First-principles data

Formula  Space group  Theory  Remark  Result
Pb  Fm-3m  DFT (r2SCAN)  -  volume of the unit cell 124.0 Å³; number of atoms in the cell 4
NbRh3  P63/mmc  hybrid DFT (HSE06)  -  volume of the unit cell (Z = 2) 113.7 Å³
Pd2GeSi  P21  DFT-PBEsol  doubtful: it relaxed to a cell whose proportions differ from the given one's by over 8%  volume of the unit cell 119.2 Å³; number of atoms in the cell 8
BaPd2Au4  I4/mmm  DFT-PBEsol  -  volume of the unit cell (Z = 2) 269.3 Å³
Au  Fm-3m  EAM (force field)  -  volume of the unit cell 67.92 Å³; number of atoms in the cell 4
Pt2CuIn  I4/mmm  DFT (r2SCAN)  -  volume of the unit cell 123.3 Å³; number of atoms in the cell 8; volume per atom 15.41 Å³
Pb2HgO2F2  C2/m  r²SCAN+rVV10  -  volume of the unit cell 257.6 Å³; number of formula units Z 2
InAlO3  C2/m  DFT-PBE  -  volume of the unit cell 244.3 Å³; number of formula units Z 4